First-principles data

Compound  Symmetry  Case  Theory  Remark  Result
monoclinic ZrO₂  -  Au hopping between interstitial positions, charge state +3  HSE06  -  2D migration barrier in the (1 0 0) plane 3.52 eV
FrRb₂Br₃  P-3m1  neutral Br-site vacancy (next to 3 Fr and 3 Rb), 24-atom cell, from the pure elements  r2SCAN  -  E_form 4.35 eV
RbLiSiF₆  P312  neutral F self-interstitial, 27-atom cell  DD-r2SCANH  doubtful  computed width of the largest electronic gap close to EF 9.584 eV
Mg₅VO₆  C2/m  -  vdW-DF2  -  atomic volume 10.0 A^3/atom
CaHg₃Ti₄O₁₂  R3  -  r2SCANh  -  computed band-gap energy 3.19 eV
Cu2GaSbS4  Pmn21  -  r2SCAN + SOC  -  spin splitting ΔEVB 0.00 meV; conduction band spin-splitting energy 7 meV
CsNaThTe₃  P2₁/m  -  r2SCAN+rVV10  -  formation enthalpy -1.35 eV atom⁻¹
TaW₃Se₆Te₂  P3m1  As at the Se position (site 6 of 6), 1 in 18  rVV10  -  substitution energy E_sub 1.26 eV
La₃MgPd₈  R3m  -  r2SCAN  -  hyperbolic spectral bandwidth Δ(ħω) 0.00 eV; mean ε2 over 800–2500 nm (interband only, no Drude term) 41
β-HfMo₂O₈  C2/c  +2% biaxial strain in the (001) plane  HSE06+BSE  -  EB of the lowest-lying direct exciton 1.000 eV; energy of the first bright exciton 3.849 eV; real part of the complex refractive index at 589 nm with excitonic effects 2.289
Ca₆Au₅P  Cmmm  -  r2SCAN  -  ε2^inter(3 eV) 5.6; ε2^inter(5 eV) 5.7
Na₂SrAsH  P4/mmm  -  r2SCAN  -  CBM effective mass 0.44 m_0